Simulation summary

1T-PdSe₂
functional: PBEsol+DMFT
γel: 2.970 mJ/(mol K²)

TiTa₅C₆ in P-3m1
functional: PBEsol+DMFT
γel: 9.58 mJ/(mol K²)